Calculated properties

r2SCAN+rVV10 run on trigonal RuIr (space group P3m1) finished: cell volume = 83.06 Å³, number of atoms in the cell = 6, volume per atom = 13.84 Å³
MACE-MPA-0 (machine-learned potential) run on SnSiGe2 (space group C2/m) finished: unit cell volume = 398.5 Å³, number of formula units Z = 4
SCAN run on Hf3Pt2NiSi3 (space group P3m1) finished: unit cell volume (9 atoms) = 155.8 Å³
PBEsol run on tetragonal GaB4As4Sb (space group I-4) finished: unit cell volume (20 atoms) = 319.9 Å³